Simulation summary

* tetragonal Au2O4Sr (I41/a, #88), substitutional Gd impurity at the Sr site: r2SCAN with HSE06 band edges (remark: further charges may be stable) unpaired electrons outside 4f shells (charge +1) 0.00, unpaired electrons outside 4f shells (charge 0) 1
* fergusonite HoO4Ta (C2/c, #15), Ho monovacancy: r2SCAN with HSE06 band edges unpaired electrons outside 4f shells (charge -2) 1, unpaired electrons outside 4f shells (charge -3) 0.00
* CsAgHfTe3 (P21/m), Tb on Ag's site: r2SCAN+rVV10 with HSE06 band edges (remark: further charges may be stable) unpaired electrons outside 4f shells (charge +2) 0.00, unpaired electrons outside 4f shells (charge +1) 1